First-principles data

Task: estimate the r²SCAN result for CaNi2Al3 (P6/mmm).
Answer: real permittivity ε′ at 633 nm -1.6 and imaginary part of the dielectric constant at a wavelength of 633 nm 13